{"formula": "orthorhombic Rb2Hg3Se2S2", "sg": "Pbcn", "case": "temperature: 300", "xc": "Boltzmann equation in PET-MAD, on a structure that the potential relaxed and DFT didn't", "relative coherence contribution to the lattice thermal conductivity at 300 K (BTE, machine-learned potential) [%]": 37.04, "proportion of heat-carrying phonon scattering due to 4-phonon interactions at 300 K (Peierls-Boltzmann equation, machine-learning force field) [%]": 18.1, "phonon mean free path at 50% cumulative lattice thermal conductivity at 300 K (BTE, machine-learning potential) [nm]": 8.8, "a-axis lattice thermal conductivity at 300 K (BTE, machine-learned potential) [W/m·K]": 0.45, "BTE-calculated LTC along the b axis at 300 K using a machine-learning force field (MLFF) [W/m·K]": 0.41, "MLIP-based BTE lattice thermal conductivity along c at 300 K [W/m·K]": 0.32}
{"formula": "monoclinic Cu2HgSiTe3Se", "sg": "Cm", "case": "temperature: 300", "xc": "Boltzmann equation in PET-MAD, on a structure that the potential relaxed and DFT didn't", "relative coherence contribution to the lattice thermal conductivity at 300 K (BTE, machine-learned potential) [%]": 4.27, "proportion of heat-carrying phonon scattering due to 4-phonon interactions at 300 K (Peierls-Boltzmann equation, machine-learning force field) [%]": 16.5, "phonon mean free path at 50% cumulative lattice thermal conductivity at 300 K (BTE, machine-learning potential) [nm]": 61.7, "a-axis lattice thermal conductivity at 300 K (BTE, machine-learned potential) [W/m·K]": 1.93, "BTE-calculated LTC along the b axis at 300 K using a machine-learning force field (MLFF) [W/m·K]": 1.96, "MLIP-based BTE lattice thermal conductivity along c at 300 K [W/m·K]": 1.74}
{"formula": "trigonal AlGeO3", "sg": "P-31m", "case": "temperature: 300", "xc": "Boltzmann equation in PET-MAD, on a structure that the potential relaxed and DFT didn't", "relative coherence contribution to the lattice thermal conductivity at 300 K (BTE, machine-learned potential) [%]": 1.25, "proportion of heat-carrying phonon scattering due to 4-phonon interactions at 300 K (Peierls-Boltzmann equation, machine-learning force field) [%]": 2.0, "phonon mean free path at 50% cumulative lattice thermal conductivity at 300 K (BTE, machine-learning potential) [nm]": 140.8, "a-axis lattice thermal conductivity at 300 K (BTE, machine-learned potential) [W/m·K]": 40.49, "BTE-calculated LTC along the b axis at 300 K using a machine-learning force field (MLFF) [W/m·K]": 40.49, "MLIP-based BTE lattice thermal conductivity along c at 300 K [W/m·K]": 25.04}